Computed values

When RbBaAs3 (C2/m, #12) is calculated with r2SCAN+rVV10, the magnitude of CQ(Ba) is 34.9 MHz and the highest ν_NQR(Ba) is 17.9 MHz. When Mg3Pd2Ga (P4/mmm, #123) is calculated with DFT-r2SCAN, the magnitude of CQ(Ga) is 3.08 MHz and the highest ν_NQR(Ga) is 1.54 MHz. We ran DFT-r2SCAN on Hf5MnSb2 (I4/mcm, #140) and found that its magnitude of CQ(Sb) is 190 MHz and its highest ν_NQR(Sb) is 51.6 MHz. We ran DFT-r2SCAN on Ni2AuGa2 (P4/mbm, #127) and found that its magnitude of CQ(Ga) is 29.0 MHz and its highest ν_NQR(Ga) is 16.4 MHz. We ran r2SCAN+rVV10 on C10H6Cl6N2Zn (P-4b2, #117) and found that its magnitude of CQ(N) is 3.38 MHz and its highest ν_NQR(N) is 2.70 MHz. When Cs3RbZn2F9 (P-3m1, #164) is calculated with DFT-r2SCAN, the magnitude of CQ(Zn) is 3.75 MHz and the highest ν_NQR(Zn) is 1.12 MHz. When C10H9ClCuN2O5 (C2/m, #12) is calculated with r2SCAN+rVV10, the magnitude of CQ(Cu) is 29.2 MHz, the highest ν_NQR(Cu) is 14.6 MHz, the Cl-site Vzz is 0.34 ×10²¹ V/m², the electric field gradient asymmetry η at the chlorine nucleus is 0.63, the magnitude of CQ(Cl) is 0.677 MHz and the highest ν_NQR(Cl) is 0.360 MHz. We ran r2SCAN+U+rVV10 on CoMn2O6 (Cmce, #64) and found that its magnitude of CQ(Mn) is 18.2 MHz and its highest ν_NQR(Mn) is 5.47 MHz. We ran DFT-r2SCAN on wöhlerite (Na2Ca4ZrNbSi4O17F) and found that its magnitude of CQ(Nb) is 53.7 MHz, its highest ν_NQR(Nb) is 8.77 MHz, its F-site Vzz is 1.00 ×10²¹ V/m² and its electric field gradient asymmetry η at the fluorine nucleus is 0.45. We ran r2SCAN+rVV10 on CsHBr2 (I4/mcm, #140) and found that its magnitude of CQ(H) is 0.034 MHz, its highest ν_NQR(H) is 0.026 MHz, its Br-site Vzz is 27.3 ×10²¹ V/m², its electric field gradient asymmetry η at the bromine nucleus is 0.03, its magnitude of CQ(Br) is 204 MHz and its highest ν_NQR(Br) is 102 MHz. When ZrNiAs (P63/mmc, #194) is calculated with DFT-r2SCAN, the magnitude of CQ(As) is 14.0 MHz and the highest ν_NQR(As) is 6.98 MHz. We ran DFT-r2SCAN on Hf2TiAl (P4/mmm, #123) and found that its magnitude of CQ(Ti) is 17.0 MHz, its highest ν_NQR(Ti) is 3.64 MHz, its Al-site Vzz is -0.47 ×10²¹ V/m², its electric field gradient asymmetry η at the aluminum nucleus is 0.08, its magnitude of CQ(Al) is 1.68 MHz and its highest ν_NQR(Al) is 0.502 MHz.